## V2ReCo (P4/mmm), partner: MgO(001)
r2SCAN results
work of adhesion to MgO(001) (r2SCAN): 2.18 J m⁻²
r2SCAN ratio of work of adhesion on MgO(001) to work of cohesion: 0.38